Calculated properties

Compound & Symmetry & Method & Width of the fully spin-polarized energy window below the VBM [eV] & Energy of the other spin channel's band edge above the conduction band minimum [eV] \\
\hline
CuMnFeO4 & P4122, no. 91 & r²SCAN+U & 0.39 & 1.34 \\
RbGdP2S6 & P-1, no. 2 & r²SCAN+rVV10 & 0.01 & 0.27 \\